According to PET-OMAD-S (machine-learned potential), tetragonal TaPt (P4/nmm, no. 129) has a wavenumber of the lowest-lying optical phonon at the Brillouin zone centre (negative if imaginary) of 109.4 cm⁻¹, a direction-averaged CLTE at 300 K of 6.779 ×10⁻⁶ K⁻¹, a Grüneisen γ(300 K) of 2.013, a heat capacity Cp at 300 K of 48.84 J/(mol K) and an entropy at 298.15 K of 78.02 J/(mol K). At the DFT (r2SCAN) level, Al23B50 (P-1) shows a convex hull distance ΔE_hull of 0.0 meV per atom, a cohesive energy of the solid of 5.44 eV/atom, a N(EF) of 0.09 per eV per atom, an unenhanced Sommerfeld coefficient γ of 15.3 mJ/(mol K²) and a theoretical density of 3.09 g/cm^3. According to PBEsol+DMFT, tetragonal V2Co3 (I4/mmm, no. 139) (P = 4 GPa) has an electronic specific-heat coefficient γ of 34.385 mJ/(mol K²). At the DFT (r2SCAN) level, orthorhombic LaAu (Cmcm, no. 63) shows a CV at 50 K of 33.0 J/(mol K), a CV at 100 K of 44.6 J/(mol K), a CV at 200 K of 48.4 J/(mol K), a CV at 298 K of 49.2 J/(mol K), a CV at 600 K of 49.8 J/(mol K) and a CV at 1000 K of 49.8 J/(mol K). At the r2SCAN+rVV10 level, melt-quenched amorphous Hf–Al–Si–O (16.1 at.% Hf, 10.5 at.% Al, 8.4 at.% Si and 64.9 at.% O) (remark: a learned potential made the glass) shows a vibrational entropy S_vib at 300 K of 2.01 k_B per atom and a vibrational zero-point energy of 83.2 meV per atom. According to DFT (r2SCAN), hexagonal Sc6PdSi2 (P-62m, no. 189) has a convex hull distance ΔE_hull of 69 meV per atom, a cohesive energy of the solid of 4.81 eV/atom, a N(EF) of 0.58 per eV per atom, an unenhanced Sommerfeld coefficient γ of 12.33 mJ/(mol K²) and a theoretical density of 3.89 g/cm^3. According to PBEsol+DMFT at 600 K with a fixed double counting, paramagnetic, 312 MAX phase Ti3GeC2 (double counting: fixed, bands: pbesol, kelvin: 600) has a band gap of the paramagnetic state from DMFT of 0.0 eV, a DMFT mass enhancement 1/Z of 1.11, a DMFT electronic specific heat coefficient per formula unit of 5.6 mJ/(mol K²), a largest PM-state long-lived site magnetic moment along one axis calculated with DMFT of 0.05 μB and a largest unscreened (instantaneous) local moment along one axis within DMFT of 1.55 μB. Experiment gives Ti3GeC2 (MAX phase, P63/mmc) a band gap of 0 eV (a metal, no gap) and a Sommerfeld coefficient of 6.42 mJ/(mol K²) (low-temperature heat capacity). At the DFT (r2SCAN) level, orthorhombic Sr3Mg3Zn8 (Immm, no. 71) shows a convex hull distance ΔE_hull of 11 meV per atom, a cohesive energy of the solid of 1.79 eV/atom, a N(EF) of 0.43 per eV per atom, an unenhanced Sommerfeld coefficient γ of 14.3 mJ/(mol K²) and a theoretical density of 4.66 g/cm^3. At the DFT (r2SCAN) level, orthorhombic CuCrTiSe4 (Imma, no. 74) shows a convex hull distance ΔE_hull of 0.0 meV per atom, a cohesive energy of the solid of 4.09 eV/atom, a N(EF) of 0.07 per eV per atom, an unenhanced Sommerfeld coefficient γ of 1.19 mJ/(mol K²) and a theoretical density of 5.55 g/cm^3. When CuCrTiSe4 (spinel, Fd-3m) is measured, the density is 5.575 g/cm³ (X-ray density). At the PBEsol+DMFT level, YTi2Al6 (P6/mmm) shows an electronic specific-heat coefficient γ of 13.347 mJ/(mol K²). According to DFT (r2SCAN), cubic CsCd13 (Fm-3c, no. 226) has a convex hull distance ΔE_hull of 0.0 meV per atom, a cohesive energy of the solid of 1.13 eV/atom, a N(EF) of 0.21 per eV per atom, an unenhanced Sommerfeld coefficient γ of 7.0 mJ/(mol K²) and a theoretical density of 7.82 g/cm^3. According to DFT (r2SCAN), hexagonal tantalum(III) nitride (TaN) (P-62m, no. 189) has a CV at 50 K of 5.0 J/(mol K), a CV at 100 K of 15.4 J/(mol K), a CV at 200 K of 27.6 J/(mol K), a CV at 298 K of 35.8 J/(mol K), a CV at 600 K of 45.4 J/(mol K) and a CV at 1000 K of 48.2 J/(mol K). When it is measured, the heat capacity is 41 J/(mol K) (ε, hexagonal). According to DFT (r2SCAN), HfPdGa (P-62c) has a CV at 50 K of 27.0 J/(mol K), a CV at 100 K of 54.0 J/(mol K), a CV at 200 K of 68.4 J/(mol K), a CV at 298 K of 71.7 J/(mol K), a CV at 600 K of 74.1 J/(mol K) and a CV at 1000 K of 74.7 J/(mol K). At the DFT (r2SCAN) level, orthorhombic La2Pd3Al2 (Cmcm, no. 63) shows a convex hull distance ΔE_hull of 3 meV per atom, a cohesive energy of the solid of 4.79 eV/atom, a N(EF) of 0.52 per eV per atom, an unenhanced Sommerfeld coefficient γ of 8.54 mJ/(mol K²) and a theoretical density of 7.22 g/cm^3. At the PBEsol+DMFT level, rhombohedral GeTiSe3 (R-3, no. 148) (P = 4.5 GPa) shows an electronic specific-heat coefficient γ of 9.040 mJ/(mol K²). At the r2SCAN+rVV10 level, melt-quenched amorphous Si–P–O (28.8 at.% Si, 3.9 at.% P and 67.3 at.% O) (remark: a learned potential made the glass) shows a vibrational entropy S_vib at 300 K of 1.70 k_B per atom and a vibrational zero-point energy of 105 meV per atom. At the DFT (r2SCAN) level, a-FeTiP (atomic ratio Fe:Ti:P = 74:10:16) (remark: a learned potential made the glass) shows a vibrational entropy S_vib at 300 K of 3.40 k_B per atom and a vibrational zero-point energy of 39.6 meV per atom. At the DFT (r2SCAN) level, tetragonal MgPd7Si2 (I4/mmm, no. 139) shows a convex hull distance ΔE_hull of 14 meV per atom, a cohesive energy of the solid of 4.61 eV/atom, a N(EF) of 0.24 per eV per atom, an unenhanced Sommerfeld coefficient γ of 5.6 mJ/(mol K²) and a theoretical density of 8.99 g/cm^3. According to PBEsol+DMFT, ZrPdP (P-62m) has an electronic specific-heat coefficient γ of 5.358 mJ/(mol K²). According to DFT (PBEsol), orthorhombic strontium zirconium trioxide (SrZrO3) (Imma, no. 74) has a wavenumber of the lowest-lying optical phonon at the Brillouin zone centre (negative if imaginary) of 69.96 cm⁻¹, a direction-averaged CLTE at 300 K of 7.164 ×10⁻⁶ K⁻¹, a Grüneisen γ(300 K) of 1.375, a heat capacity Cp at 300 K of 103.50 J/(mol K) and an entropy at 298.15 K of 118.80 J/(mol K). Experiment gives SrZrO3 (Pnma) a linear thermal expansion coefficient of 9.64 10⁻⁶/K (298 to 1273 K), a heat capacity of 103.4 J/(mol K) (298 K) and a standard entropy of 27.5 cal/(mol K) (298 K). According to PET-OMAD-S (machine-learned potential), SrMg2N2 (P-3m1) has a wavenumber of the lowest-lying optical phonon at the Brillouin zone centre (negative if imaginary) of 139.7 cm⁻¹, a direction-averaged CLTE at 300 K of 9.923 ×10⁻⁶ K⁻¹, a basal-plane linear expansion coefficient α⊥ at 300 K of 9.858 ×10⁻⁶ K⁻¹, a linear thermal expansivity along c at 300 K of 10.05 ×10⁻⁶ K⁻¹, a Grüneisen γ(300 K) of 1.233 and a heat capacity Cp at 300 K of 102.55 J/(mol K). According to r2SCAN+rVV10, melt-quenched amorphous SiCOH (atomic ratio Si:C:O:H = 11:59:10:20, density 2.711 g/cm³) (remark: a learned potential made the glass; the glass is under strong stress) has a vibrational entropy S_vib at 300 K of 0.740 k_B per atom and a vibrational zero-point energy of 182 meV per atom. At the PBEsol+DMFT level, tetragonal BaRuZnGe2 (I-4m2, no. 119) shows an electronic specific-heat coefficient γ of 7.400 mJ/(mol K²). At the DFT (r2SCAN) level, triclinic ZnAl2Se3S (P1, no. 1) shows a vibrational entropy at 50 K of 23.8 J/(mol K), a vibrational entropy at 100 K of 70.7 J/(mol K), a vibrational entropy at 200 K of 152.6 J/(mol K), a vibrational entropy at 298 K of 212.1 J/(mol K), a vibrational entropy at 600 K of 326.9 J/(mol K) and a vibrational entropy at 1000 K of 414.4 J/(mol K). According to r2SCAN+rVV10, rock salt lanthanum monoantimonide (LaSb) (Fm-3m, no. 225) has a convex hull distance ΔE_hull of 0.0 meV per atom, a cohesive energy of the solid of 5.03 eV/atom, a N(EF) of 0.07 per eV per atom, an unenhanced Sommerfeld coefficient γ of 0.34 mJ/(mol K²), a theoretical density of 6.21 g/cm^3 and a formation enthalpy with spin-orbit coupling of -1.525 eV/atom. Measurements on it find a cohesive energy of 913 kJ/mol (heats of formation), a Sommerfeld coefficient of 0.8 mJ/(mol K²) (NaCl type) and a formation enthalpy of -70.8 kcal/mol (NaCl type). According to DFT (r2SCAN), monoclinic La8AgZn2 (C2/m, no. 12) has a convex hull distance ΔE_hull of 19 meV per atom, a cohesive energy of the solid of 3.55 eV/atom, a N(EF) of 0.87 per eV per atom, an unenhanced Sommerfeld coefficient γ of 22.7 mJ/(mol K²) and a theoretical density of 6.47 g/cm^3. At the DFT (PBEsol) level, scheelite-type zirconium orthogermanate (ZrGeO4) (P = 15 GPa) shows a wavenumber of the lowest-lying optical phonon at the Brillouin zone centre (negative if imaginary) of 163.0 cm⁻¹, a direction-averaged CLTE at 300 K of 2.745 ×10⁻⁶ K⁻¹, a Grüneisen γ(300 K) of 0.803, a heat capacity Cp at 300 K of 104.28 J/(mol K) and an entropy at 298.15 K of 90.78 J/(mol K). According to DFT (r2SCAN), tetragonal Sc4CoPt3 (I4/mmm, no. 139) has a convex hull distance ΔE_hull of 4 meV per atom, a cohesive energy of the solid of 5.82 eV/atom, a N(EF) of 0.50 per eV per atom, an unenhanced Sommerfeld coefficient γ of 9.52 mJ/(mol K²), a theoretical density of 9.86 g/cm^3 and a formation enthalpy with spin-orbit coupling of -1.070 eV/atom. According to PBEsol+DMFT, the (100) surface of MgPt2Ni (I4/mmm) (5.9 Å film) has an electronic specific-heat coefficient γ of 24.228 mJ/(mol K²). At the DFT (r2SCAN) level, monoclinic Ti2GaSi (P21/m, no. 11) shows a convex hull distance ΔE_hull of 33 meV per atom, a cohesive energy of the solid of 4.87 eV/atom, a N(EF) of 0.50 per eV per atom, an unenhanced Sommerfeld coefficient γ of 4.76 mJ/(mol K²) and a theoretical density of 5.16 g/cm^3. At the r2SCAN+U, harmonic level, orthorhombic chromium(IV) oxide (CrO2) (Pbcn, no. 60) shows a ratio of upper to lower edge of the lowest phonon band gap (r2SCAN+U, 1 if no gap) of 1.02, a phonon zero-point energy EZP from r2SCAN with a Hubbard U correction of 75.9 meV per atom and a S_vib (298 K, r2SCAN+U) of 41.7 J/(mol K). In the lab, CrO2 (P42/mnm) shows a standard entropy of 51 J/(mol K) (298 K). According to DFT (PBEsol), orthorhombic YCoC2 (Amm2, no. 38) has a wavenumber of the lowest-lying optical phonon at the Brillouin zone centre (negative if imaginary) of 194.5 cm⁻¹, a direction-averaged CLTE at 300 K of 6.889 ×10⁻⁶ K⁻¹, a Grüneisen γ(300 K) of 1.344, a heat capacity Cp at 300 K of 74.92 J/(mol K) and an entropy at 298.15 K of 74.72 J/(mol K).